[DFT (r2SCAN)] Li2VO6P (Pna21): compression modulus = 69 GPa
[hybrid DFT (HSE06)] cesium indium tin bromide (CsInSnBr6) (P312): calculated E_gap = 2.9 eV
[r2SCAN+rVV10 shifted to the HSE06 gap] C11H14O3S2 (P21): static refractive index n(0) = 1.74, electronic dielectric constant = 3.04, index of refraction at 589 nm = 1.79, optical anisotropy Δn in the long-wavelength limit = 0.233, double refraction for 589 nm light = 0.265, Abbe number = 25
[DFT (PBEsol)] scandium indium gallium nitride (Sc2InGa2N5) (C2/m), (100) surface, 10.4 Å film: surface formation energy = 1.6 J m⁻²